Computed values

With PBE, we obtain for Ta3Co2B5 [C2/m, #12] a cell volume of 398.8 Å³ and a number of atoms in the cell of 40.
With PET-OMat-S (machine-learned potential), we obtain for TiRuPt2Si5 [P3m1] a cell volume of 146.0 Å³ and a number of atoms in the cell of 9.
Calculations on HgTe [F-43m] with PBEsol yield a cell volume of 278.0 Å³, a number of formula units Z of 4 and a volume per atom of 34.75 Å³.
Calculations on V2PdAsS4 [P312, #149] with PET-MAD-S 1.6 (machine-learned potential) yield a cell volume (24 atoms) of 396.1 Å³ and a volume per atom of 16.50 Å³.